Simulation summary

HSE06 with independent particles gives Cs2RbFeF6 [Fm-3m] a V_d (HSE06 bands) of 67.7, an ε_∞ (HSE06-IPA) of 2.27 and an absorption coefficient α at λ = 193 nm from the HSE06 band structure of 3.84 per μm.